Calculated properties

Formula; Space group; System; Method; Remark; Result
vertical HfSSe/tungsten disulfide heterostructure of monolayers; -; -; r²SCAN+rVV10 with HSE06 band edges; this method failed a lab check: barrier for holes; VBM of WS₂ relative to HfSSe 0.340 eV
Mg2Cd2ZnTe5; R3m; -; DFT-PBEsol; -; atomic volume 32.6 Å3/atom
C₁₂O₁₂Ru₄S₄; I4̄3m; at 1.5 gigapascals; optB88-vdW; -; electron effective mass 3.23 m_e
Y₂PtTe; -; slab cut parallel to the (112̄0) plane, film thickness ~12 Å, plane indexed on the ordered lattice; DFT-PBEsol; -; workfunction 3.43 eV
rhombohedral perovskite LaNiO₃; -; -; r²SCAN+U; -; absorptive part ε2 of the interband dielectric function averaged from 800 to 2500 nm 6.5
Ti₃Pd₅; P4/mmm; Mg substitutional on Pd (next to 5 Pd and 5 Ti), substitution level 1/20; r²SCAN+D3(BJ); -; substitutional energy 0.59 eV
MgFeRh₂; P4/mmm; -; DFT-r2SCAN; -; "Mg atomic magnetic moment μ(Mg) -0.04 Bohr magnetons; Fe atomic magnetic moment μ(Fe) 3.43 Bohr magnetons; Rh atomic magnetic moment μ(Rh) 0.68 Bohr magnetons"
C10H7O5W; P-1; -; r²SCAN+rVV10; -; electron effective mass 4.90 m_e
Sr₂MgNpS₅; Cmc2₁; -; DFT-r2SCAN; -; "principal component of the electric field gradient at the magnesium site 2.23 ×10²¹ V/m²; Mg quadrupolar asymmetry parameter ηQ 0.46; magnitude of CQ(Mg) 10.7 MHz; highest ν_NQR(Mg) 3.10 MHz"
BaPdZn₂; Cmcm; -; DFT-r2SCAN; metallic, and in good metals electrons carry most of the heat; "bulk/shear modulus ratio 2.36; longitudinal wave velocity 3.37 km/s; shear-wave speed cs 1.75 km/s; mean sound speed 1.96 km/s; TD 204 K; minimum phonon thermal conductivity 0.47 W m⁻¹ K⁻¹"
Cd₄TeSe₃; Pmm2; -; QSGW with the vertex; -; "Eg (QSGW with vertex corrections) 1.72 eV; minimum vertical gap Eg,dir at the vertex-corrected QSGW level 1.72 eV"
Lu₂TiO₅; C2/c; -; DFT-r2SCAN; -; computed band gap 3.31 eV
orthorhombic CaZrO3; Pnma; interstitial O, in the growth that favours it most; r²SCAN with HSE06 band edges; -; formation energy with the Fermi level at midgap 2.02 eV
C₁₂H₁₀Br₂CdN₄S₂; C2/c; -; r²SCAN+rVV10; -; "shortest N–H bond length 1.03 Å; shortest C–H bond length 1.08 Å; shortest C–N bond length 1.17 Å; shortest C–C distance 1.38 Å; shortest C–S bond length 1.64 Å; shortest Cd–S bond length 2.64 Å"
Hf2FeAl3; R-3m; -; r²SCAN with spin–orbit coupling; -; "anisotropy constant K -3.18 MJ/m³; magneto-crystalline anisotropy energy E_MCA -2.0 meV per magnetic atom; total spin magnetisation (μ₀M_spin) 0.22 T"
Cs₂TlFeO₄; I4̄; -; r²SCAN+U; -; net magnetic moment μ 0.00 Bohr magnetons per atom
ScThI₆; P3̄1m; -; r²SCAN+rVV10; -; "E_hull 10 meV per atom; atomization energy per atom 3.80 eV atom⁻¹; crystal density 5.11 g/cc; SOC-corrected formation energy -1.373 eV atom⁻¹"
SrTeO4; -; (100) film, about 8 Å thick; DFT-r2SCAN; -; electron affinity χ 4.71 eV
bismuth orthoborate; R3̄c; -; DFT-r2SCAN; -; "effective mass of electrons in the (001) plane 0.79 m_e; electron effective mass along [001] 1.1 m_e"
YCuSe₂; P2/m; missing Cu atom; r²SCAN with HSE06 band edges; -; "(0/−1) charge transition level above the VBM 0.03 eV; (0/−1) charge transition level below the CBM 1.58 eV"
CaFeSn₂O₆; P4₂/nmc; for T = 600 K; r²SCAN+U; -; "frequency below which phonons contribute 50% of κL in 100 nm grains 77 cm-1; frequency below which phonons contribute 90% of κL in 100 nm grains 508 cm-1"
FeMo₂O₄; I4₁/amd; -; r²SCAN+U; -; "modulus of elasticity in shear 41 GPa; modulus of elasticity in tension 113 GPa"
Sr₃Mg₃Sn₈; Immm; -; DFT-r2SCAN; -; "CIELAB lightness 83; redness (a*) -1; color parameter b* 1; C*ab 1"
Pb₂O(OH)I; C2/m; CB electrons; HSE06 with spin–orbit coupling; -; "maximum power factor per unit relaxation time (PF/τ) at 300 K 6.5 ×10¹⁰ W/(m K² s); maximum power factor per unit relaxation time (PF/τ) at 600 K 19 ×10¹⁰ W/(m K² s); maximum power factor per unit relaxation time (PF/τ) at 900 K 28 ×10¹⁰ W/(m K² s)"
Y3ZnPO3F2; P4/nmm; interstitial H; r²SCAN, against HSE06's band edges; -; "defect donor level below the conduction band edge 1.19 eV; ionization energy of the deepest defect level, measured from the nearer band edge 1.03 eV; acceptor charge transition level referenced to the VBM 1.03 eV; H⁺ interstitial formation energy at the valence band edge 0.99 eV"
Y2FeRhGa4; Amm2; -; DFT-r2SCAN; -; "free-carrier plasma frequency 2.22 eV; vF,rms 2.81 ×10⁵ m/s; resistivity–mean free path product (ρλ) 31.2 ×10⁻¹⁶ Ω m²; ħω_p,min 1.85 eV; largest intraband plasma frequency 2.66 eV; product of bulk resistivity and mean free path (ρ0λ) along the optimal axis 22.0 ×10⁻¹⁶ Ω m²"
Cu3TaTe3Se; R3m; -; r²SCAN+rVV10 and r²SCAN; -; "elastic stiffness C11 78.5 GPa; elastic stiffness C12 25.2 GPa; elastic stiffness C13 20.1 GPa; elastic stiffness C33 65.5 GPa; elastic stiffness C44 23.9 GPa; elastic stiffness C14 0.7 GPa"
Y₂Ni₃RuGa₄; P4̄m2; -; DFT-r2SCAN; -; "free-carrier plasma frequency 4.17 eV; vF,rms 4.69 ×10⁵ m/s; resistivity–mean free path product (ρλ) 14.2 ×10⁻¹⁶ Ω m²; ħω_p,min 3.12 eV; largest intraband plasma frequency 4.60 eV; product of bulk resistivity and mean free path (ρ0λ) along the optimal axis 11.5 ×10⁻¹⁶ Ω m²"
Sr₂Mg₃GaSn₄; P4̄m2; -; PET-MAD-S 1.6 (machine-learned potential); without LO-TO splitting; top zone-centre optical mode 292 cm-1
C1b MnPtSn; -; -; DFT-r2SCAN; -; compression modulus 115 GPa
C4H16Br6N2Sn; Pnnm; -; r²SCAN+rVV10 shifted to the HSE06 gap; -; "direct optical absorption onset E_onset at 1 μm⁻¹ 3.26 eV; computed onset–gap separation (E_onset − E_gap) 0.43 eV; direct optical absorption onset E_onset at 10 μm⁻¹ 3.92 eV; direct optical absorption coefficient α at λ = 589 nm 0.00 per μm; η_max of an ideal 0.5 μm thick solar cell (direct transitions only) 2.2 %"
orthorhombic lanthanum tantalate; -; Cl substitutional on O, Wyckoff 4a (0, 0.09, 0.58), at the chemical potential limit that most favors the defect; r²SCAN with HSE06 band edges; "further charges may be stable; The perfect crystal gains by a distortion that a defect or a carrier set off in another calculation, so it is probably unstable at 0 K, and these numbers are for the undistorted form"; "formation energy in the +1 charge state with the Fermi level at the valence band maximum -2.08 eV; formation energy in the 0 charge state with the Fermi level at the valence band maximum 2.51 eV"